Computed values

[r2SCAN+rVV10] tetragonal TiAlN2(001) [rock salt (100)]/cubic YSe(100) junction: interfacial work of separation = 1.30 J m-2, minimum distance across the interface d_min = 2.62 Å, V_CPD = -1.00 eV
[GGA-PBEsol] lithium tin bromide LiSnBr3 in P21/m, no. 11, under +3.38% shear between [100] and [010]: ΔE vs. the undeformed cell = 0.193 meV per atom, τ = 0.059 GPa
[r²SCAN] Sc3IrGa5 intermetallic in P-62m, no. 189: unscreened intraband plasma energy = 3.20 eV, position of the lowest plasmon resonance = 15.27 eV, solar-weighted absorptance of an optically thick sample = 48 %, light transmittance τ_v of a 10 nm layer = 19 %, hyperbolic bandwidth = 0.00 eV, mean imaginary dielectric constant ε₂ due to interband transitions at wavelengths of 800 to 2500 nm = 28
[r²SCAN] BaAg4Al6 intermetallic in P-6m2, no. 187: Im ε_inter at ħω = 3 eV = 16, Im ε_inter at ħω = 5 eV = 3.3
[r2SCAN+rVV10] ScPoI in Pmmn: V_zz at the Sc nucleus = 1.81 ×10²¹ V/m², scandium electric field gradient (EFG) asymmetry parameter = 0.38, magnitude of the Sc quadrupole coupling constant = 9.62 MHz, highest Sc NQR frequency = 2.03 MHz, V_zz at the Po nucleus = 9.80 ×10²¹ V/m², polonium electric field gradient (EFG) asymmetry parameter = 0.37
[r2SCAN+rVV10 shifted to the HSE06 gap] Pb2PoS in R-3m: real part of the refractive index at 589 nm with the electric field perpendicular to c = 6.72, refractive index n in the crystallographic c direction at λ = 589 nm = 6.48
[r2SCAN+rVV10] P21/m MoTe2(001) on P3121 Se(10-10) (remark: this method failed a lab check: work of separation): interfacial work of separation = 0.26 J m-2
[GGA-PBEsol] zinc mercury telluride ZnHgTe2 in P3m1, no. 156 (remark: without LO-TO splitting): ω_max(Γ) = 172 cm⁻¹
[r2SCAN+rVV10 with HSE06 band edges] tetragonal ZnF2(100)/chalcopyrite CuBS2(103) heterojunction: valence band discontinuity ΔE_v (positive if higher in ZnF2) = -4.19 eV, conduction band discontinuity ΔE_c (positive if higher in ZnF2) = -0.77 eV
[r²SCAN] CuFeCr4S8 in F-43m: specific heat c at T = 300 K = 0.534 J/g·K
[r2SCAN+SOC] francium potassium yttrium iodide Fr2KYI6 in Fm-3m, no. 225: SOC-induced valence-band spin splitting = 0.00 meV, VB spin-splitting coefficient α = 0.00 eV Å, spin splitting Δ_CB = 0.00 meV, conduction-band spin-splitting coefficient α = 0.00 eV Å
[r²SCAN] samarium iridium phosphide SmIr2P2 in P4/nmm, no. 129: electronic DOS at the Fermi energy = 0.31 per eV per atom
[r²SCAN] zirconium germanide Zr5Ge3 in P63/mcm, no. 193, neutral Zr vacancy defect (v_Zr), 4d position, fractional coordinates 1/3, 2/3, 0, zirconium-rich environment: ΔE_f without atomic relaxation = 2.76 eV, ΔM_net = 0.0 μB
[r²SCAN] LiTaTeO6 in R3, no. 146, temp. 600 K: κ_L ∥ a (within one 100 nm grain) = 4.6 W/mK, intragranular κ_lat along the b axis (grain size 100 nm) = 4.6 W/mK, lattice thermal conductivity along the c axis within a single 100 nm grain = 5.8 W/mK
[r²SCAN] lead osmium oxide Pb4Os6O19 in I23, no. 197: DOS at E_F with SOC = 0.23 per eV per atom
[r2SCAN+SOC] yttrium nitride YN in P63/mmc, no. 194, electrons as charge carriers: thermopower at 600 K for a doping level of 1e+18 cm⁻³ = -532 μV K⁻¹, thermopower at 600 K for a doping level of 1e+19 cm⁻³ = -335 μV K⁻¹, thermopower at 600 K for a doping level of 1e+20 cm⁻³ = -154 μV K⁻¹, thermopower at 600 K for a doping level of 1e+21 cm⁻³ = -44 μV K⁻¹
[r²SCAN] Y2FeAl8 in P4/mmm: PDOS(E_F) of yttrium 4d orbitals per eV per atom of Y = 0.39, PDOS(E_F) of iron 3d orbitals per eV per atom of Fe = 0.76, PDOS(E_F) of aluminum 3p orbitals per eV per atom of Al = 0.17
[r2SCAN+rVV10] sodium lithium mercury selenide NaLiHgSe2 in C2/m, no. 12: ΔE_hull = 37 meV per atom, cohesive energy per atom = 2.67 eV atom⁻¹, D_calc = 5.32 g/cm³, ΔH_f (incl. SOC) = -0.895 eV atom⁻¹
[r2SCAN+rVV10] C6H8O4 in P-1, no. 2: shear modulus μ = 7.9 GPa, modulus of elasticity in tension = 20.3 GPa, Poisson's ratio = 0.28, D_calc = 1.55 g/cm³, hydrostatic bulk modulus = 14.2 GPa, universal elastic anisotropy index = 2.5
[r2SCAN+U] tin vanadium tungsten oxide SnV2WO8 in Cmmm, no. 65: absolute local spin moment on V including SOC = 1.51 μB
[r2SCAN+rVV10 with HSE06 band edges] CdIn4As4S in R3m, C on As's site, site 3a at 0 0 0.75: acceptor ionization energy (0/-1) = 0.04 eV, (0/-1) thermodynamic transition level below the conduction band edge = 0.44 eV
[r²SCAN] Ba7Cd2Zn4Hf4O21 in Cm: r2SCAN high-frequency relative permittivity = 4.01
[r²SCAN] brookite TiO2, (001) slab, top layer O, then O and Ti: O surface-atom displacement along the outward normal, referenced to the slab center = 0.15 Å
[HSE06+SOC] In0.1875Ga0.8125As/In0.25Al0.6875Ga0.0625P on GaAs(001): conduction band discontinuity ΔE_c (positive if higher in In0.25Al0.6875Ga0.0625P) = 0.129 eV, valence band discontinuity ΔE_v (positive if higher in In0.1875Ga0.8125As) = 0.876 eV, theoretical band gap E_g of In0.1875Ga0.8125As = 1.03 eV, theoretical band gap E_g of In0.25Al0.6875Ga0.0625P = 2.04 eV